{"formula": "tetragonal AuRb2Br7", "sg": "I4/mmm", "xc": "r²SCAN+rVV10 shifted to the HSE06 gap", "n(E ⊥ c) at 589 nm": 3.47, "c-axis refractive index at 589 nm": 3.35}
{"formula": "orthorhombic Pd2LaSi", "sg": "Cmcm", "xc": "r²SCAN", "mean atoms-in-molecules (AIM) basin volume for La [Å^3]": 21.6, "mean atoms-in-molecules (AIM) basin volume for Pd [Å^3]": 21.8, "mean atoms-in-molecules (AIM) basin volume for Si [Å^3]": 14.8}
{"formula": "monoclinic SnZrLi2Se4", "sg": "P2/m", "xc": "r²SCAN", "ρλ along the worst axis [×10⁻¹⁶ Ω m²]": 411}
{"formula": "GaTeCl", "sg": "Pnnm", "case": "at 300 K", "xc": "r²SCAN+rVV10", "v_median of heat carriers along the axis of largest κ [km s⁻¹]": 1.4, "median lifetime of phonons carrying heat along the best-conducting direction [ps]": 10}
{"formula": "rhombohedral BiY2Sb", "sg": "R-3m", "xc": "r²SCAN", "plasma frequency [eV]": 2.1, "Fermi velocity vF (rms) [×10⁶ m/s]": 0.69, "N_↑(EF) + N_↓(EF) [per eV per atom]": 0.11, "electron–phonon coupling constant λ": 0.10, "transport EPC parameter": 0.10, "phonon energy at which the cumulative transport electron-phonon coupling reaches half its total [meV]": 18}
{"formula": "tetragonal InRhMg", "sg": "P4_2/mmc", "xc": "r²SCAN", "remark": "metallic, and in good metals electrons carry most of the heat", "B/G": 1.92, "longitudinal wave speed cL [km s⁻¹]": 4.96, "transverse sound velocity [km s⁻¹]": 2.75, "average sound speed v_avg [km s⁻¹]": 3.06, "Debye temperature TD [K]": 335, "minimum lattice thermal conductivity [W/m-K]": 0.78}
{"formula": "trigonal Am2PuO6", "sg": "P-3m1", "xc": "r²SCAN+U", "bare plasma frequency ωpl [eV]": 2.06, "rms electron group velocity at EF [×10⁵ m/s]": 1.92, "resistivity–mean free path product (ρλ) [×10⁻¹⁶ Ω m²]": 22.7, "minimum plasma energy ħω_p [eV]": 1.25, "maximum Drude plasma frequency [eV]": 2.37, "electrical resistivity times electron mean free path (ρ·λ) for transport along the best axis [×10⁻¹⁶ Ω m²]": 17.4}
{"formula": "monoclinic Ga3CuY2", "sg": "Cm", "xc": "PET-OMAD-S (machine-learned potential)", "formation enthalpy [eV/atom]": -0.66}
{"formula": "tetragonal AgCu2Y3", "sg": "P4/mmm", "xc": "r²SCAN", "remark": "metallic, and in good metals electrons carry most of the heat", "κel at room temperature from the Wiedemann–Franz relation [W/m-K]": 32, "B/G": 2.15, "longitudinal wave speed cL [km s⁻¹]": 4.34, "transverse sound velocity [km s⁻¹]": 2.32, "average sound speed v_avg [km s⁻¹]": 2.60, "Debye temperature TD [K]": 277, "minimum lattice thermal conductivity [W/m-K]": 0.64}
{"formula": "monoclinic Bi3Y6As2Te", "sg": "C2/m", "xc": "r²SCAN+rVV10", "ρλ along the worst axis [×10⁻¹⁶ Ω m²]": 50.0}
{"formula": "trigonal In3P2As", "sg": "P-3m1", "case": "+1% uniaxial strain along [0001]", "xc": "HSE", "calculated bandgap [eV]": 0.00}
{"formula": "Ca6Se5", "sg": "C2/m", "case": "at 300 K", "xc": "r²SCAN+rVV10", "intragrain lattice thermal conductivity along a for a grain size of 100 nm [W/m-K]": 4.4, "κL along b in a single 100 nm grain [W/m-K]": 4.0, "κL along c in a single 100 nm grain [W/m-K]": 4.4}